Computed values

Compound, Space group, Functional, Remark, Result
SrZn2N2, P-3m1, r2SCAN + SOC, "The undoped crystal's own electrons and holes change the coefficient by 10 μV/K or more up to 10¹⁸ per cm³ at 900 K, and the second set's often at heavier doping and lower temperature too. Those values hang on the gap, and on giving electrons and holes the same relaxation time. r2SCAN usually makes a gap too narrow. HSE06 gives these bands a gap of 1.65 eV", undoped conductivity over relaxation time (600 K) 0.00055 ×10¹⁸ per Ω m s; undoped conductivity over relaxation time (900 K) 0.021 ×10¹⁸ per Ω m s
BaPtF6, R-3m, DFT (r2SCAN), doubtful, lowest optical phonon at the zone centre (negative if imaginary) -52.05 cm⁻¹